G0W0 with spin-orbit coupling run on Lu2SiI2 in R-3m finished: calculated band gap = 0.59 eV
DFT-r2SCAN run on Ti2PtN in #166 finished: states at Fermi level with spin-orbit coupling = 0.55 per eV per atom, cohesive energy with spin-orbit coupling = 6.20 eV/atom